DFT results

Task: estimate the hybrid DFT (HSE06) result for cubic CoRh2In in Fm-3m.
Answer: conventional cell volume 238.8 Å³, number of atoms in the cell 16 and volume per atom 14.93 Å³

Q: What does DFT (PBE) give for Sm3Co2Cu2P4 in P-3m1?
A: The cell volume V is 194.1 Å³, the number of formula units Z is 1 and the volume per atom is 17.65 Å³.